In4Ga2Sb3As3 [Cm] by DFT-LDA => unit cell volume 687.5 Å³, number of formula units Z 2, volume per atom 28.64 Å³